First-principles data

## monoclinic Mn₂TiO₆ (C2/m)
HSE06, on the structure from r2SCAN+U, of the electrons alone, at long wavelengths results
refractive index: 2.597
birefringence: 0.578